Calculated properties

crystal, symmetry, theory, volume of the unit cell (Z = 4) [Å³]
MnLuRbTe₃, "Cmcm, #63", r2SCAN+rVV10, 800.2